Computed values

1. LiLaOTe (space group P4/nmm, tetragonal): DFT (r2SCAN) energy above hull 0.0 meV/atom, cohesive energy 5.17 eV/atom, density 5.54 g/cm³, formation energy with spin-orbit coupling -2.508 eV/atom
2. Cd$_5$TeS$_4$ (space group I-4m2, tetragonal), temperature: 300, mass of: Te, mass: 32.1: Boltzmann equation in r²SCAN, with Te's mass set to 32.1 mean lattice thermal conductivity at 300 K by the Boltzmann equation in r2SCAN, with one element's mass changed 6.05 W/(m K), lattice thermal conductivity in its best direction at 300 K by the Boltzmann equation in r2SCAN, with one element's mass changed 6.69 W/(m K), lattice thermal conductivity in its worst direction at 300 K by the Boltzmann equation in r2SCAN, with one element's mass changed 4.77 W/(m K), ratio of the best direction's lattice thermal conductivity to the worst's at 300 K by the Boltzmann equation in r2SCAN, with one element's mass changed 1.40, mean lattice thermal conductivity with one isotope of each element at 300 K by the Boltzmann equation in r2SCAN, with one element's mass changed 6.22 W/(m K), mean width of the phonons, as a share of their frequency, at 300 K by the Boltzmann equation in r2SCAN, with one element's mass changed 1.17 %
3. TlBS2 (space group R-3m): r²SCAN+rVV10 energy of formation -0.6 eV per atom
4. SrB$_2$O$_4$ (strontium metaborate) (space group C2, monoclinic): G0W0 with spin-orbit coupling computed band gap 8.2 eV
5. Ca$_2$PdSb (space group P2$_1$/m, monoclinic): r²SCAN+rVV10 plasma frequency 2.19 eV, rms Fermi velocity 2.99 ×10⁵ m/s, resistivity times mean free path 33.4 ×10⁻¹⁶ Ω m², lowest plasma frequency 1.48 eV, highest plasma frequency 2.57 eV, resistivity times mean free path along best axis 26.7 ×10⁻¹⁶ Ω m²
6. CaPdSi (space group Pnma, orthorhombic): DFT (r2SCAN) permittivity at 633 nm (ε1) -4.1, permittivity at 633 nm (ε2) 7.7
7. Cu$_2$ZnSnS$_4$ (copper zinc tin sulphide) (space group Pmn2$_1$, orthorhombic): DFT (r2SCAN) mean phonon frequency (Cu) 115 cm-1, mean phonon frequency (Zn) 144 cm-1, mean phonon frequency (Sn) 141 cm-1, mean phonon frequency (S) 266 cm-1
8. Mg4NiSb (space group Immm): DFT (r2SCAN) (remark: elastically unstable) density 3.70 g/cm³